Calculated properties

monoclinic C15H10O6Zn (P2/c, No. 13) was studied in r2SCAN+rVV10, where its average Bader volume of Zn equals 9.7 Å³, its average Bader volume of H equals 5.2 Å³, its average Bader volume of C equals 9.8 Å³ and its average Bader volume of O equals 16.1 Å³.
Within DFT-r2SCAN, Ba2Au3InSn4 (P-4m2) is found to have an average Bader volume of Ba of 27.6 Å³, an average Bader volume of Au of 28.8 Å³, an average Bader volume of In of 24.9 Å³ and an average Bader volume of Sn of 26.0 Å³.